Calculated properties

- CaHfIr2Al (I-4m2): r²SCAN V_zz at the Al nucleus 0.86 ×10²¹ V/m², EFG asymmetry parameter η at the Al site 0.00, absolute value of the nuclear quadrupole coupling constant of aluminum 3.04 MHz, highest NQR transition frequency for Al 0.912 MHz
- RhMnAsO (#129), neutral V_Mn defect, 32-atom supercell, referenced to the pure elements: r²SCAN+rVV10 (remark: doubtful: it includes the strain energy of another functional's geometry) formation enthalpy 1.52 eV
- Mg2HgSSe2 (#156): RPA@r²SCAN formation enthalpy -1.14 eV atom⁻¹
- AlFe4Y4 (#12): r²SCAN stiffness coefficient c11 101 GPa, stiffness coefficient c12 49.5 GPa, stiffness coefficient c13 47.7 GPa, stiffness coefficient c22 103 GPa, stiffness coefficient c23 60.4 GPa, stiffness coefficient c33 90.1 GPa